Calculated properties

Calculations on La4Re6O19 [#197] with r2SCAN meta-GGA yield a Fermi-level DOS including spin-orbit effects of 0.09 per eV per atom.
Calculations on CaLaPt10 [#47] with r2SCAN meta-GGA yield a Fermi-level DOS including spin-orbit effects of 0.64 per eV per atom and a spin-orbit-corrected cohesive energy E_coh of 5.47 eV per atom.